DFT results

When MnCo2Sn (Fm-3m) is calculated with DFT-PBEsol, the lowest optical phonon frequency at Γ (imaginary shown as negative) is 208.8 cm^-1.

We ran DFT-PBEsol on rhombohedral magnesium sulfide (MgS) (No. 160) (remark: doubtful: two programs disagree under PBEsol) and found that its lowest optical phonon frequency at Γ (imaginary shown as negative) is 72.76 cm^-1.